crystal; space group; theory; remark; result
AgBeAlSe3; P21; r2SCAN+rVV10; -; "volume of the unit cell 259.9 Å³; number of formula units Z 2; volume per atom 21.66 Å³"
Ac2OsO6; P21/c; r2SCAN meta-GGA; -; "volume of the unit cell 286.2 Å³; number of atoms in the cell 18; volume per atom 15.90 Å³"
ZrSSe; P3̄m1; PBE+D3(BJ); -; "volume of the unit cell 138.5 Å³; number of atoms in the cell 6; volume per atom 23.08 Å³"
MgPd₅Ag₄; P4/mmm; r2SCAN meta-GGA; -; "volume of the unit cell (Z = 1) 159.9 Å³; volume per atom 15.99 Å³"
LaB₄C₄; P6̄m2; N12; -; "volume of the unit cell 113.6 Å³; number of formula units Z 1"
Cu₂ZnSiSe₄ (copper zinc silicon selenide); Pmn2₁; r2SCAN+rVV10; -; volume of the unit cell (16 atoms) 333.4 Å³
Sc₆Zn₆SnSi₂; C2/m; GGA-PBEsol; -; volume of the unit cell (Z = 2) 517.6 Å³
MgRh₂; P6₃/mmc; r2SCAN meta-GGA; -; volume of the unit cell (Z = 4) 188.3 Å³
Ca₂AgAu₃Si₂S₈; P2; PET-OMAD-S (machine-learned potential); -; "volume of the unit cell 346.4 Å³; number of formula units Z 1; volume per atom 21.65 Å³"
NaLiSiB₃; R3̄m; r2SCAN meta-GGA; -; "volume of the unit cell (hexagonal axes) 499.7 Å³; number of formula units Z 6"
HfTiNbAu; P4mm; SOGGA11; -; "volume of the unit cell 74.18 Å³; number of formula units Z 1; volume per atom 18.55 Å³"
CaZnAsBr; R3m; GGA-PBEsol; -; "volume of the unit cell (hexagonal axes) 397.1 Å³; number of formula units Z 3; volume per atom 33.09 Å³"
ZrSn₃O₈; R3̄; r2SCAN+rVV10; -; "volume of the unit cell (hexagonal axes) 404.0 Å³; number of atoms in the cell 36; volume per atom 11.22 Å³"
YCo₃Ga₂; P6/mmm; GGA-PBE; -; volume of the unit cell (18 atoms) 267.8 Å³
FeNiTe; P3̄m1; r2SCAN+rVV10; doubtful; "volume of the unit cell 107.2 Å³; number of atoms in the cell 6; volume per atom 17.87 Å³"
Ca₅LaAu₂; Pmc2₁; r2SCAN meta-GGA; -; "volume of the unit cell 530.1 Å³; number of atoms in the cell 16; volume per atom 33.13 Å³"
Fe₄Ni₁₅As; P4/mmm; r2SCAN meta-GGA; -; volume of the unit cell (20 atoms) 218.8 Å³
Sr₂MnRh₄As₃; P4̄m2; r2SCAN meta-GGA; -; volume of the unit cell (10 atoms) 184.9 Å³
NaLaZn4P4; P2/m; PET-MAD-S 1.6 (machine-learned potential); -; volume of the unit cell (Z = 1) 196.4 Å³
Li₃Ta₃Pd₂Pt₄; Cm; r2SCAN meta-GGA; -; "volume of the unit cell 363.8 Å³; number of atoms in the cell 24"
Rh₂ZnIn; Fm3̄m; r2SCAN meta-GGA; -; volume of the unit cell (16 atoms) 238.4 Å³
C₂Si₃; Imma; r2SCAN meta-GGA; -; "volume of the unit cell 245.5 Å³; number of formula units Z 4; volume per atom 12.28 Å³"
In₇As₅Sb₂; I4̄m2; GFN1-xTB (tight binding); -; "volume of the unit cell (Z = 2) 839.3 Å³; volume per atom 29.98 Å³"
In2Se; P-3m1; r2SCAN+rVV10; -; "volume of the unit cell (3 atoms) 80.93 Å³; volume per atom 26.98 Å³"